{"compound": "Cs3Cu2HgF9", "space_group": "P-3m1", "method": "r2SCAN meta-GGA", "magnetic moment [μB per formula unit]": 2.00}
{"compound": "tetragonal Cu2AlBS4", "space_group": "I-4", "method": "r2SCAN+rVV10", "magnetic moment [μB per formula unit]": 0.00}
{"compound": "hexagonal ScRhGe", "space_group": "P-62m", "method": "r2SCAN meta-GGA", "magnetic moment [μB per formula unit]": 0.00}
{"compound": "brezinaite (Cr3S4)", "space_group": "C2/m", "method": "LAK", "remark": "not the ground state", "magnetic moment [μB per formula unit]": 10.00}
{"compound": "monoclinic MnCu2F6", "space_group": "P2_1/c", "method": "PBE+U", "magnetic moment [μB per formula unit]": 3.00}
{"compound": "johannsenite (CaMnSi2O6)", "method": "r2SCAN+U", "magnetic moment [μB per formula unit]": 0.00}
{"compound": "orthorhombic TlPb2F5", "space_group": "Cmcm", "method": "r2SCAN meta-GGA", "magnetic moment [μB per formula unit]": 0.00}
{"compound": "MgZr4C5", "space_group": "I4/m", "method": "r2SCAN meta-GGA", "remark": "the magnetic order is undecided", "magnetic moment [μB per formula unit]": 0.37}
{"compound": "rhombohedral Ti2W3Al", "space_group": "R-3m", "method": "r2SCAN meta-GGA", "magnetic moment [μB per formula unit]": 0.64}
{"compound": "tetragonal Ta4Ni2H3", "space_group": "P-4m2", "method": "r2SCAN meta-GGA", "magnetic moment [μB per formula unit]": 0.00}
{"compound": "SrCaHf2O6", "space_group": "Pmc21", "method": "r2SCAN meta-GGA", "magnetic moment [μB per formula unit]": 0.00}
{"compound": "orthorhombic MnCo2Ni4Pt", "space_group": "Fmm2", "method": "MGGAC", "remark": "another spin order may be lower", "magnetic moment [μB per formula unit]": 10.80}
{"compound": "hexagonal Mo2CoAs3", "space_group": "P-6m2", "method": "r2SCAN+rVV10", "remark": "the magnetic order is undecided", "magnetic moment [μB per formula unit]": 0.00}
{"compound": "cubic Hf3TaC4", "space_group": "Pm-3m", "method": "r2SCAN meta-GGA", "magnetic moment [μB per formula unit]": 0.00}
{"compound": "NaPtTe2", "space_group": "R-3m", "method": "r2SCAN meta-GGA", "magnetic moment [μB per formula unit]": 0.00}
{"compound": "tetragonal LaIr2Zn4", "space_group": "P4_2/mnm", "method": "r2SCAN meta-GGA", "magnetic moment [μB per formula unit]": 0.00}
{"compound": "cubic TiTaFeRh", "space_group": "F-43m", "method": "r2SCAN meta-GGA", "remark": "another spin order may be lower", "magnetic moment [μB per formula unit]": 1.59}
{"compound": "orthorhombic LaCrSe3", "space_group": "Pnma", "method": "r2SCAN+rVV10", "magnetic moment [μB per formula unit]": 0.00}
{"compound": "tetragonal NiGa2Se4", "space_group": "I-4", "method": "PBEsol+SOC", "remark": "another spin order may be lower", "magnetic moment [μB per formula unit]": 1.40}
{"compound": "monoclinic Hf2TeSe2S", "space_group": "P2/m", "method": "r2SCAN meta-GGA", "magnetic moment [μB per formula unit]": 0.00}
{"compound": "orthorhombic Ca2LaH7", "space_group": "Imm2", "method": "r2SCANh", "magnetic moment [μB per formula unit]": 0.00}
{"compound": "triclinic Ca3MgFe4(CO3)10", "space_group": "P1", "method": "r2SCAN+U", "magnetic moment [μB per formula unit]": 0.00}
{"compound": "monoclinic RbPbF3", "space_group": "P2_1/c", "method": "r2SCAN meta-GGA", "magnetic moment [μB per formula unit]": 0.00}
{"compound": "orthorhombic Re4CoOs3", "space_group": "Amm2", "method": "r2SCAN meta-GGA", "magnetic moment [μB per formula unit]": 0.00}